First-principles data

We ran DFT-r2SCAN on Na₂HgPb intermetallic in #63 and found that its bulk modulus is 18 GPa.